Computed values

With r2SCAN, we obtain for Li8O(O2)3 in P-6m2 a calculated Eg^dir of 2.99 eV.

Calculations on Pt2IrZn in Cmmm with PBEsol yield a softest optical mode frequency at q = 0 (negative if unstable) of 56.17 cm^-1, an EPC constant λ of 0.351 and an electronic MFP λe (T = 300 K) of 8.119 nm.